Calculated properties

Zn<sub>4</sub>Au<sub>4</sub>CuMg [R-3m] by DFT-r2SCAN → cell volume (hexagonal axes) 462.3 Å³, number of formula units Z 3
TiZr<sub>2</sub>Ge<sub>2</sub> [P4/mbm] by r²SCAN+SOC → unit-cell volume (Z = 2) 184.5 Å³
SrZn2Bi2 [P-3m1] by DFT-HSE06 → cell volume V (Z = 1) 147.4 Å³
In<sub>3</sub>Rh [Cmcm] by DFT-PBEsol → unit cell volume (Z = 4) 322.5 Å³, volume per atom 20.16 Å³
TaHfVTe<sub>6</sub> [R3] by rev-vdW-DF2 → unit-cell volume (hexagonal axes, 27 atoms) 738.5 Å³
Ga<sub>3</sub>RhLa [Cmcm] by DFT-r2SCAN → conventional cell volume 389.0 Å³, number of formula units Z 4
Zn<sub>3</sub>Sc<sub>6</sub>CdMg<sub>2</sub> [Cmmm] by DFT-HSE06 → unit cell volume (Z = 2) 498.9 Å³
GeBi<sub>2</sub>STe<sub>3</sub> [R3m] by DFT (LDA) → cell volume (hexagonal axes) 603.3 Å³, number of atoms in the cell 21
body-centered cubic columbium by BEEF-vdW → unit cell volume 36.41 Å³, number of atoms in the cell 2
ZnCdTe<sub>2</sub> [R3m] by PET-OMat-S (machine-learned potential) → unit cell volume (hexagonal axes) 394.7 Å³, number of formula units Z 3
β-Ge3N4 [P63/m] by PET-MAD-S 1.6+D3(BJ) (machine-learned potential) → cell volume 171.1 Å³, number of formula units Z 2, volume per atom 12.22 Å³
RbCs<sub>2</sub>AsF<sub>6</sub> [Fm-3m] by DFT-r2SCAN → conventional cell volume 838.7 Å³, number of formula units Z 4, volume per atom 20.97 Å³
Sn<sub>2</sub>CuLiCl<sub>6</sub> [R3] by r²SCAN+rVV10 → unit-cell volume (hexagonal axes, 30 atoms) 731.4 Å³, volume per atom 24.38 Å³
RaBaPo2 [P-3m1] by DFT-r2SCAN → unit-cell volume 196.9 Å³, number of formula units Z 1
AuNb<sub>2</sub>Ta<sub>6</sub> [C2/m] by DFT-r2SCAN → unit cell volume (18 atoms) 321.7 Å³
Y<sub>4</sub>PbRbTe<sub>4</sub> [R-3m] by DFT-r2SCAN → cell volume (hexagonal axes) 990.0 Å³, number of atoms in the cell 30, volume per atom 33.00 Å³
CdBe3S3Se [Pmm2] by mBEEF → unit-cell volume 139.8 Å³, number of atoms in the cell 8
TiRh2Ge [I4/mmm] by DFT-PBEsol (remark: doubtful: it relaxed to a cell whose proportions differ from the given one's by over 8%) → volume of the conventional unit cell 110.9 Å³, number of atoms in the cell 8
LiZnSn [F-43m] by DFT-PBEsol → unit cell volume (12 atoms) 224.3 Å³, volume per atom 18.69 Å³
NbCu<sub>2</sub>As<sub>2</sub> [P-3m1] by MACE-MPA-0 (machine-learned potential) → cell volume V (5 atoms) 82.02 Å³
CuIr<sub>2</sub>Ta [I4/mmm] by DFT-PBEsol → unit cell volume 114.1 Å³, number of formula units Z 2
Be3La2P4 [P-6m2] by PBE+D3 → unit cell volume (9 atoms) 195.9 Å³, volume per atom 21.77 Å³
Ir<sub>6</sub>Pa<sub>2</sub>B [Fm-3m] by DFT-r2SCAN → conventional cell volume 568.8 Å³, number of formula units Z 4, volume per atom 15.80 Å³
hcp elemental potassium [P6<sub>3</sub>/mmc] by DFT-PBEsol (remark: doubtful) → cell volume V (2 atoms) 142.0 Å³